Simulation summary

| Formula | Symmetry | Functional | Result |
|---|---|---|---|
| Rh8Hg2Cd3Sn3 | Pm-3m | r2SCAN | unit-cell volume (Z = 1) 262.7 Å³ |
| B1 LaSe | - | BLYP | cell volume (Z = 4) 241.2 Å³; volume per atom 30.15 Å³ |
| SiO2 | Cc | SevenNet-0 (machine-learned potential) | cell volume (24 atoms) 380.3 Å³ |
| ZnBe4S5 | P21 | HSE06 | cell volume 306.2 Å³; number of formula units Z 2 |
| La2Pt2PAsO2 | P4mm | r2SCAN | unit cell volume (8 atoms) 147.2 Å³; volume per atom 18.40 Å³ |
| Ca2TeI2 | P-3m1 | r2SCAN+rVV10 | unit cell volume (Z = 1) 185.2 Å³ |
| Ti2CuH2 | I4/mmm | PBEsol | unit cell volume (Z = 2) 97.96 Å³ |
| Ti2SnB | Cmcm | r2SCAN | volume of the unit cell (16 atoms) 233.6 Å³ |
| CaYZn4 | Immm | r2SCAN | volume of the unit cell (Z = 2) 246.6 Å³ |
| ordered GeTe0.875Se0.125 | R3m | r2SCAN+rVV10 | cell volume V (hexagonal axes, 48 atoms) 1285 Å³ |
| LiAg2AsO4 | P-42c | r2SCAN | unit cell volume 212.5 Å³; number of formula units Z 2 |
| HfZr2TiO8 | Cm | SevenNet-0 (machine-learned potential) | conventional cell volume 335.2 Å³; number of formula units Z 2 |